cesium cobalt chromium fluoride (CsCoCrF$_{6}$) in C2/m was studied in r2SCAN+U shifted to the HSE06 gap, where its long-wavelength refractive index equals 1.54, its ε$_{∞}$ equals 2.38, its refractive index at a wavelength of 589 nm equals 1.56, its birefringence in the long-wavelength limit equals 0.019, its birefringence at a wavelength of 589 nm equals 0.020 and its Abbe number (ν$_{d}$) equals 50.
CsAlPo$_{2}$ in C2/c was studied in r2SCAN+rVV10 shifted to the HSE06 gap, where its long-wavelength refractive index equals 2.47, its ε$_{∞}$ equals 6.08, its refractive index at a wavelength of 589 nm equals 2.73, its birefringence in the long-wavelength limit equals 0.154, its birefringence at a wavelength of 589 nm equals 0.181 and its photon energy at which the direct absorption coefficient reaches 1 μm⁻¹ equals 2.57 eV.